Calculated properties

CsSiI₃ in R3m, No. 160 by r²SCAN -> volume of the unit cell (hexagonal axes) 650.5 Å³, number of atoms in the cell 15, volume per atom 43.37 Å³
CaHfB₄C₄ in P4/m, No. 83 by PBEsol -> unit cell volume (Z = 1) 92.95 Å³